{"formula": "Sr2CaRh", "sg": "Cmcm", "xc": "anisotropic Eliashberg theory in r2SCAN", "r2SCAN superconducting critical temperature from the anisotropic Eliashberg equations with any spin–orbit coupling (SOC) correction applied [K]": 0.0}